formula	symmetry	method	electron effective mass mn* (density of states) [m_0]	conduction band effective density of states Nc at 300 K [cm⁻³]	energy separation to the next conduction band [eV]	hole effective mass mh* [m_0]	hole DOS mass mdh [m_0]	effective density of states for holes at T = 300 K [cm⁻³]
Al2O3	Pm	r²SCAN	0.45	7.5e+18	2.43	8.6	8.8	6.5e+20